{"compound": "ZnO-MgO-Al₂O₃-Ga₂O₃ glass (molar ratio 56:29.7:10.3:4)", "method": "r2SCAN+rVV10", "remark": "a learned potential made the glass; this method failed its lab check; its conductivities tend to be low", "Allen-Feldman thermal conductivity (600 K) [W/(m K)]": 1.04}
{"compound": "cubic Sr₂ScRuO₆", "space_group": "No. 225", "method": "rMS-RPBEl", "remark": "not the ground state", "volume [Å³ per atom]": 13}